## InF [Aem2, no. 39]
r2SCAN+rVV10 shifted to the HSE06 gap results
computed onset above band gap: 0.76 eV
onset of direct absorption at 10 per μm: 2.48 eV
direct absorption at 589 nm: 0.00 per μm
efficiency of an ideal solar cell 0.5 μm thick by direct absorption: 9.7 %